{"compound": "NiPt5Rh4", "space_group": "No. 156", "method": "DFT (PBEsol)", "unit-cell volume [Å³]": 141.4, "number of atoms in the cell": 10, "volume per atom [Å³]": 14.14}
{"compound": "Zr4Al", "space_group": "I4/m", "method": "DFT (PBEsol)", "conventional cell volume (10 atoms) [Å³]": 208.8}
{"compound": "HfNb2Mo", "space_group": "Immm", "method": "DFT (PBEsol)", "volume of the unit cell [Å³]": 141.5, "number of formula units Z": 2}
{"compound": "CuGa2Li4S8Sb", "space_group": "No. 111", "method": "r2SCAN+rVV10", "unit-cell volume (16 atoms) [Å³]": 317.9, "volume per atom [Å³]": 19.87}